r2SCAN predicts that InZr4GeC2 [P-6m2] has a formation energy relative to the convex hull of 42 meV per atom, an atomization energy per atom of 6.40 eV per atom, a density of states at the Fermi level of 0.35 per eV per atom, a Sommerfeld constant without mass enhancement of 6.64 mJ/(mol K²) and a density ρ of 6.84 g/cm³.